V$_{2}$AuO$_{6}$ (Ibam) by HSE06 => calculated lowest direct bandgap 1.72 eV, calculated E$_{g}$ (with SOC) 1.50 eV
Ge$_{1-x}$Sn$_{x}$ (x = 0.125)/Ge (substrate: Ge(001)) by HSE06+SOC => calculated band gap of Ge 0.716 eV
Cu$_{2}$SrGeSe$_{4}$ (Ama2), missing copper atom (V$_\text{Cu}$), in the growth limit that most favours this defect by r2SCAN with HSE06 band edges => formation energy (E$_{F}$ = E$_{g}$/2) -0.02 eV
Sn$_{3}$Ni$_{2}$Y$_{3}$ (Cmcm) by r2SCAN => Im ε$_{inter}$ at ħω = 0.5 eV 40, Im ε$_{inter}$ at ħω = 0.75 eV 38, Im ε$_{inter}$ at ħω = 1 eV 28, Im ε$_{inter}$ at ħω = 1.25 eV 23, Im ε$_{inter}$ at ħω = 1.5 eV 19, Im ε$_{inter}$ at ħω = 2 eV 16
RuAg$_{3}$Br$_{7}$ (Cm) by r2SCAN+rVV10 => net magnetic moment μ 0.18 μ_B/atom
Zn$_{3}$SrCs$_{2}$F$_{12}$ (R-3m) by r2SCAN => Zn–F nearest-neighbor distance 1.90 Å, Sr–F nearest-neighbor distance 2.46 Å, Cs–F nearest-neighbor distance 2.95 Å
Ir$_{4}$La$_{2}$Ge$_{3}$Sb (P-4m2) by r2SCAN => ΔE$_{f}$ -0.83 eV atom⁻¹
CaTlSeBr (R3m) by r2SCAN+rVV10 => ΔE$_{f}$ -1.69 eV atom⁻¹
kieserite-type MgSeO$_{4}$·H$_{2}$O, holes by HSE06+SOC => maximum power factor divided by relaxation time at 300 K 6.8 ×10¹⁰ W/(m K² s), maximum power factor divided by relaxation time at 600 K 14 ×10¹⁰ W/(m K² s), maximum power factor divided by relaxation time at 900 K 17 ×10¹⁰ W/(m K² s)
Ag$_{5}$Ge$_{2}$O$_{6}$ (P-31m) by r2SCAN => real part ε$_{1}$ of the complex permittivity for 633 nm light 3.4, Im(ε) at 633 nm 4.3
Ti$_{2}$Zr$_{2}$Sc (P4/mbm) by r2SCAN => Drude plasma frequency 3.55 eV, root-mean-square Fermi velocity 2.93 ×10⁵ m/s, product of resistivity and mean free path 11.8 ×10⁻¹⁶ Ω m², minimum unscreened plasma frequency 2.54 eV, maximum Drude plasma frequency 4.98 eV, resistivity scaling figure of merit ρλ for the best axis 6.06 ×10⁻¹⁶ Ω m²
Li2MnBr4 (Cmmm) by r2SCAN+U => ΔE$_{f}$ -1.54 eV atom⁻¹
NiPt2 (Immm) by r2SCAN => Im ε$_{inter}$ at ħω = 3 eV 11, Im ε$_{inter}$ at ħω = 5 eV 5.1
HgCsBr$_{3}$ (Pm-3m) by r2SCAN+rVV10 => mass density 5.57 g/cc, energy above the convex hull of competing phases 15 meV atom⁻¹, cohesive energy per atom 2.36 eV atom⁻¹, total density of states (TDOS) at E$_{F}$ 0.14 per eV per atom
Cu$_{3}$MgLa$_{2}$Ge$_{4}$ (P-4m2) by r2SCAN => Im ε$_{inter}$ at ħω = 0.5 eV 84, Im ε$_{inter}$ at ħω = 0.75 eV 36, Im ε$_{inter}$ at ħω = 1 eV 16, Im ε$_{inter}$ at ħω = 1.25 eV 14, Im ε$_{inter}$ at ħω = 1.5 eV 18, Im ε$_{inter}$ at ħω = 2 eV 19
HfCuRbTeS$_{2}$ (Cmcm) by r2SCAN+rVV10 => average volume per atom 25.9 Å^3/atom
CuIrCl6 (C2/m) by PBEsol+DMFT => maximum PM-phase persistent d-shell moment 0.000 μ_B, largest equal-time local magnetic moment of any d shell 0.120 μ_B, mass enhancement factor 1.000
tetragonal Ta$_{2}$Ni(110) deposited on monoclinic TaAs$_{2}$(10-1), lattice match 4 by r2SCAN+rVV10 => work of interfacial separation 3.56 J/m², shortest interfacial contact distance 2.46 Å, work function of Ta$_{2}$Ni minus that of TaAs$_{2}$ -1.09 eV
AgTe$_{2}$ (Pnnm) by r2SCAN+rVV10 => worst-axis resistivity scaling figure of merit ρ$_{0}$ × λ 21.3 ×10⁻¹⁶ Ω m²
PbRh$_{2}$Se$_{4}$O$_{12}$ (P1) by r2SCAN => mean net atomic charge of Pb from Bader analysis 1.54 e, mean net atomic charge of Rh from Bader analysis 1.47 e, mean net atomic charge of Se from Bader analysis 2.04 e, mean net atomic charge of O from Bader analysis -1.05 e
Ni$_{4}$BaAs$_{3}$ (P4/mmm) by r2SCAN => 5p-projected electron count per Ba site in the occupied bands 6.0, E$_{F}$-referenced center of mass of the occupied Ba 5p partial DOS -14.03 eV, 3d-projected electron count per Ni site in the occupied bands 8.9, E$_{F}$-referenced center of mass of the occupied Ni 3d partial DOS -2.13 eV, 4s-projected electron count per As site in the occupied bands 1.7, E$_{F}$-referenced center of mass of the occupied As 4s partial DOS -11.85 eV
Hf$_{x}$Mo$_{1-x}$S$_{2}$ (x = 0.857) (P-3m1), configurationally random alloy by r2SCAN+rVV10 => energy of mixing 25.4 meV atom⁻¹, solid-solution interaction parameter W 0.622 eV per shared site, total spin moment per atom 0.06 μ_B/atom, mass density 5.85 g/cc, volume expansion relative to Vegard's rule 0.7 %
Mg3Se2S (Cc), (33-1) surface by r2SCAN => γ$_{surf}$ 0.58 J/m²
SrZn3Ag2 (P6/mmm) by SevenNet-0 (machine-learned potential) => K$_{0}$ 54 GPa